compound  symmetry  method  ΔEf [eV per atom]  experiment
CdPd5Sb  P4/mmm, no. 123  r2SCAN meta-GGA  -0.40  -
Pt2SrSb2  I4/mmm, no. 139  r2SCAN meta-GGA  -0.75  -
NbCo2Te3  P2_1/m, no. 11  r2SCAN+rVV10  -0.29  -
Rb6CdBr8  Fm-3m  r2SCAN+rVV10  -1.78  -
SiF3  Fm-3m, no. 225  SCAN+rVV10  -2.74  -
RhTi5Sb2  I4/mcm, no. 140  r2SCAN meta-GGA  -0.58  -
LaMnAuGe2  I-4m2  r2SCAN meta-GGA  -0.66  -
CuCoHf4P2  Pm, no. 6  r2SCAN meta-GGA  -0.90  -
WO5P  Fddd, no. 70  r2SCAN+U  -2.25  -
barite (barium sulphate)  -  vdW-DF-cx  -2.36  formation enthalpy = -1465 kJ/mol (barite, 298 K)
ZnAgRhLa2  P2_1/m, no. 11  r2SCAN meta-GGA  -0.51  -
ordered Hf0.5Ti2.5Ge2  P4/m, no. 83  RPA@r2SCAN  -0.65  -